DFT results

DFT (r2SCAN) gives SrZnO2 (strontium zinc oxide) in Pnma (T/K = 300) a lattice thermal conductivity of 5.2 W/(m K), an isotopically pure lattice thermal conductivity of 5.3 W/(m K), a lattice thermal conductivity in 100 nm grains of 3.9 W/(m K), a lattice thermal diffusivity of 2.0 mm²/s, an isochoric heat capacity of 2.56 MJ/(m³ K) and a heat capacity weighted anharmonic linewidth percent of frequency of 2.7.
DFT (r2SCAN) gives Ca4Ta2O9 in P-3c1 (at 600 K) a lattice thermal conductivity of 2.7 W/(m K), an isotopically pure lattice thermal conductivity of 2.7 W/(m K), a lattice thermal conductivity in 100 nm grains of 2.2 W/(m K), a lattice thermal diffusivity of 0.93 mm²/s, an isochoric heat capacity of 2.87 MJ/(m³ K) and a heat capacity weighted anharmonic linewidth percent of frequency of 4.5.